crystal	space group	case	theory	third-order anharmonic force in classically sampled thermal configurations as a percent of the harmonic force	percentage contribution of four-phonon processes to the scattering of heat-carrying phonons	percent of lattice heat conduction due to interband phonon tunneling
La2AlCrO6	C2/m	at 300 K	r2SCAN+U	13	11	10
LiFeP2O7	P21	at 600 K	r2SCAN+U	19	23	28
ScGeSbO6	P42nm, No. 102	at 300 K	r2SCAN meta-GGA	13	3	2
BaGd2O4	Fd-3m	at 600 K	r2SCAN meta-GGA	23	7	11
Ba2La2O5	Pnma	at 300 K	r2SCAN meta-GGA	18	14	39
Ir3Sn7	Im-3m	at 300 K	r2SCAN meta-GGA	17	4	8
SnP2Se3S3	R3, No. 146	at 600 K	r2SCAN+rVV10	23	14	7
Sm2C3N6	C2/m, No. 12	at 300 K	r2SCAN meta-GGA	15	12	3
ZnLaSbO	P4/nmm, No. 129	at 600 K	r2SCAN meta-GGA	27	21	9
ordered Ga0.75Al0.25N	Pm, No. 6	at 300 K	r2SCAN meta-GGA	14	3	0.00
sphalerite ZnTe	-	at 300 K	r2SCAN+rVV10	21	26	1
Sr3Ga2O6	I4/mmm	at 300 K	r2SCAN meta-GGA	16	7	10
In2Zn3Se6	R3, No. 146	at 600 K	r2SCAN+rVV10	29	17	7
BaSrMgS3	Pnma	at 300 K	r2SCAN+rVV10	18	6	8
Y2Te4O11	C2/c, No. 15	at 300 K	r2SCAN meta-GGA	15	9	18
YSb5O12	R-3m	at 300 K	r2SCAN meta-GGA	14	19	40
Ta2Mg3O8	C2/c, No. 15	at 600 K	r2SCAN meta-GGA	22	11	28
CrTlP2O7	P21/c, No. 14	at 300 K	r2SCAN+U	13	16	30
MgGeP2	P-4m2, No. 115	at 300 K	r2SCAN meta-GGA	17	8	0.00
Zn2Cu2Sr3As4	P-3m1, No. 164	at 300 K	r2SCAN meta-GGA	22	6	3
CmHCl2	R3m, No. 160	at 600 K	r2SCAN+rVV10	25	10	2
ZnCa2O3	Cmc21, No. 36	at 600 K	r2SCAN meta-GGA	29	10	10
YH2Br	P-3m1	at 300 K	r2SCAN+rVV10	19	5	1
HfMn2Te4	C2/m, No. 12	at 600 K	r2SCAN+rVV10	29	22	20
Ir2Ag3LiO6	C2/m, No. 12	at 300 K	r2SCAN meta-GGA	17	14	7
IrRuBaO6	P312, No. 149	at 300 K	r2SCAN meta-GGA	16	8	4
MoI3	P63/mcm, No. 193	at 600 K	r2SCAN+U+rVV10	28	37	5
BiBaBO4	P21/m, No. 11	at 300 K	r2SCAN meta-GGA	14	19	9
spinel Cr2MgS4	-	at 600 K	r2SCAN meta-GGA	22	9	4
Sr6YGa(BO3)6	R-3	at 300 K	r2SCAN meta-GGA	14	9	19
GaSrS3	P-1, No. 2	at 300 K	r2SCAN meta-GGA	19	8	9
Bi2AcLi2Na	P-3m1, No. 164	at 600 K	r2SCAN+rVV10	29	23	4